First-principles data

rhombohedral Zn15Mg2Y2 [R-3m, #166] by r²SCAN => energy above hull 12 meV/atom, cohesive energy 2.04 eV/atom, states at Fermi level 0.23 per eV per atom, unenhanced Sommerfeld coefficient 10.5 mJ/(mol K²), density 6.58 g/cm³
monoclinic Rh2Fe3 [C2/m, #12] by r²SCAN => energy above hull 78 meV/atom, cohesive energy 5.11 eV/atom, states at Fermi level 0.54 per eV per atom, unenhanced Sommerfeld coefficient 6.35 mJ/(mol K²), density 9.51 g/cm³